Simulation summary

- B33 ZrAl: r2SCAN Fermi-level density of states 0.58 per eV per atom
- TaNbCAs (space group No. 187): r2SCAN Fermi-level density of states 0.31 per eV per atom
- Mg7Zn2As2Te6 (space group No. 115), neutral Te vacancy, μ_Te at the Te-rich limit: r2SCAN+rVV10 formation energy E_f 3.46 eV
- K2SnTe5 (space group No. 140), temperature: 300: r2SCAN maximum directional lattice thermal conductivity at room temperature from the Boltzmann transport equation with r2SCAN 0.90 W/(m K), lattice contribution to the thermal conductivity at room temperature (directional average, single isotope per element, r2SCAN + BTE) 0.55 W/(m K), r2SCAN BTE 4ph share of heat-carrying phonon scattering at room temperature 15.0 %, cutoff MFP giving half of the total lattice thermal conductivity at room temperature by the BTE with the r2SCAN meta-GGA 8.5 nm, lattice thermal conductivity along the a axis at room temperature from the Boltzmann transport equation with r2SCAN 0.37 W/(m K), b-axis lattice thermal conductivity at room temperature from the Boltzmann transport equation with r2SCAN 0.37 W/(m K)
- LiMnPO5 (space group No. 2), neutral O vacancy (site 4 of 5), supercell of 32 atoms: DD-RSH-CAM theoretical widest gap in the density of states around EF 3.866 eV, theoretical ε(lowest unoccupied) − ε(highest occupied) 3.866 eV, net spin magnetic moment per cell 0.000 Bohr magnetons, maximum local spin moment 3.470 Bohr magnetons
- Ag4MnGe2S7 (space group No. 9): r2SCAN mean net atomic charge of Ag from Bader analysis 0.45 e, mean net atomic charge of Mn from Bader analysis 1.24 e, mean net atomic charge of Ge from Bader analysis 1.41 e, mean net atomic charge of S from Bader analysis -0.84 e
- Nb12PtZn3 (space group No. 47): r2SCAN mean net atomic charge of Nb from Bader analysis 0.37 e, mean net atomic charge of Pt from Bader analysis -2.06 e, mean net atomic charge of Zn from Bader analysis -0.77 e
- YZnPO (space group R-3m), O on P's site, in the growth that favours it most: r2SCAN with HSE06 band edges (remark: further charges may be stable) defect formation energy ΔHD,q (q = +1, EF = EV) 1.53 eV, defect formation energy ΔHD,q (q = -1, EF = EV) 2.18 eV, defect formation energy ΔHD,q (q = -2, EF = EV) 4.04 eV, defect formation energy ΔHD,q (q = -3, EF = EV) 5.79 eV
- strontium lutetium oxide (space group No. 63), temperature: 300, mass of: Sr, mass: 40.1: Boltzmann equation in r2SCAN, with Sr's mass set to 40.1 off-diagonal share of the phonon thermal conductivity at room temperature from r2SCAN Boltzmann transport with one atomic species assigned a different mass 3.65 %, four-phonon contribution to the total scattering rate of heat-carrying phonons at room temperature with one element's mass modified (BTE, r2SCAN) 6.4 %, Λ50 at room temperature (phonon BTE, r2SCAN, mass of one element changed) 27.8 nm, κph,a (300 K, r2SCAN BTE, modified mass for one atomic species) 12.85 W/(m K), b-direction κph at room temperature from the Peierls–Boltzmann equation at the r²SCAN level, with one element assigned a different atomic mass 6.79 W/(m K), lattice thermal conductivity along the c axis at room temperature (BTE, r2SCAN, one element's mass modified) 6.24 W/(m K)
- Cu3Au2Ga (space group No. 65): r2SCAN lightness in the CIE L*a*b* color space 84, CIE a* 8, CIELAB b* 10, C* (CIELAB color) 13
- AgMn2InS4 (space group No. 121): r2SCAN zz component of the In electric-field-gradient tensor in its principal axis system -3.16 ×10²¹ V/m², quadrupole asymmetry parameter for indium 0.00, abs(CQ) for In 59.0 MHz, maximum indium nuclear quadrupole resonance (NQR) frequency 9.84 MHz, zz component of the S electric-field-gradient tensor in its principal axis system 6.09 ×10²¹ V/m², quadrupole asymmetry parameter for sulfur 0.11
- YPtAg (space group P-1): r2SCAN density of states at the Fermi level with spin-orbit coupling 0.38 per eV per atom
- Ti2Fe3Al (space group No. 194): r2SCAN theoretical band-gap energy 0.00 eV
- K2Zn6O7 (space group No. 136): r2SCAN avg. Bader vol. (K) 17.2 Å3, avg. Bader vol. (Zn) 10.6 Å3, avg. Bader vol. (O) 13.7 Å3
- HfPt2Ni (space group P4/mmm): LAK theoretical band-gap energy 0.00 eV
- K3NdP2S8 (space group No. 14): r2SCAN+rVV10 single-crystal elastic constant C11 34.8 GPa, single-crystal elastic constant C12 15.5 GPa, single-crystal elastic constant C13 15.3 GPa, single-crystal elastic constant C22 36.8 GPa, single-crystal elastic constant C23 14.3 GPa, single-crystal elastic constant C33 32.2 GPa